First-principles data

MACE-MPA-0 (machine-learned potential) predicts that tetragonal Sc4AsS4 (I4/m) has a conventional cell volume (Z = 2) of 361.6 Å³ and a volume per atom of 20.09 Å³.